Simulation summary

Calculations on trigonal LaSn<sub>2</sub>Ge<sub>2</sub> [P-3m1] with optB88-vdW yield a formation energy from the elements of -0.3 eV/atom.
With r²SCAN, we obtain for LaZrPd2Sb2 [P-3m1] (remark: doubtful: the average over energy may be far from the value at the Fermi level itself, and can even change the other way) an electronic DOS in a window of about ±0.2 eV centered on the Fermi energy of 0.513 states/eV per atom.
With HSE03, we obtain for orthorhombic KRbCl<sub>2</sub>F<sub>2</sub> [Cmcm] a K<sub>0</sub> of 19 GPa.
With r²SCAN, we obtain for tetragonal Ba<sub>2</sub>CaPd<sub>4</sub>In<sub>3</sub> [P-4m2] a R at λ = 450 nm of 39 %, a R at λ = 550 nm of 57 %, a R at λ = 633 nm of 63 % and a R at λ = 650 nm of 62 %.
Calculations on a (10-11)-oriented surface of rhombohedral Cu<sub>9</sub>Au<sub>5</sub> [R-3m] with r²SCAN yield a surface formation energy of 1.1 J/m^2.
Calculations on BiInRuO6 [P-31c] with r²SCAN yield a mean Bader charge on bismuth atoms of 2.23 e, a mean Bader charge on indium atoms of 2.00 e, a mean Bader charge on ruthenium atoms of 2.16 e and a mean Bader charge on oxygen atoms of -1.07 e.
Calculations on triclinic NbSe<sub>2</sub>Cl<sub>2</sub> [P-1] (at 600 K) with r2SCAN+rVV10 yield a median mean free path Λ of thermal energy carriers of 26 nm, a median group velocity v<sub>g</sub> of the heat carriers of 2.5 km/s and a median heat-carrier lifetime of 8.8 ps.
With r²SCAN, we obtain for Mg6Pd2In [Immm] an interband contribution to ε<sub>2</sub> at 0.5 eV of 124, an interband contribution to ε<sub>2</sub> at 0.75 eV of 82, an interband contribution to ε<sub>2</sub> at 1 eV of 53, an interband contribution to ε<sub>2</sub> at 1.25 eV of 38, an interband contribution to ε<sub>2</sub> at 1.5 eV of 28 and an interband contribution to ε<sub>2</sub> at 2 eV of 14.
With PET-OMAD-S (machine-learned potential), we obtain for tetragonal PtRh<sub>3</sub>Cu<sub>2</sub>Al<sub>6</sub> [I4mm] a Debye temperature from elastic constants of 383.6 K.
Calculations on tetragonal CrGeO<sub>4</sub> [P-42<sub>1</sub>m] with r²SCAN yield an average volume per atom of 9 Å³/atom.
With r2SCAN + spin-orbit coupling, we obtain for negative charge carriers (e⁻) in trigonal YbCd<sub>2</sub>Sb<sub>2</sub> [P-3m1] (remark: The undoped crystal's own electrons and holes change the coefficient by 10 μV/K or more up to 10²⁰ per cm³ at 300 K, up to 10²⁰ at 600 K and up to 10²¹ at 900 K, and the second set's often at heavier doping and lower temperature too. Those values hang on the overlap, and on giving electrons and holes the same relaxation time. r2SCAN can close a real gap) a Seebeck coefficient at 600 K and a carrier concentration of 1e+18 cm⁻³ of -69 μV/K, a Seebeck coefficient at 600 K and a carrier concentration of 1e+19 cm⁻³ of -69 μV/K, a Seebeck coefficient at 600 K and a carrier concentration of 1e+20 cm⁻³ of -68 μV/K and a Seebeck coefficient at 600 K and a carrier concentration of 1e+21 cm⁻³ of -55 μV/K.
Calculations on hexagonal KAu<sub>5</sub> [P6/mmm] with r²SCAN yield a R at λ = 450 nm of 50 %, a R at λ = 550 nm of 56 %, a R at λ = 633 nm of 49 % and a R at λ = 650 nm of 47 %.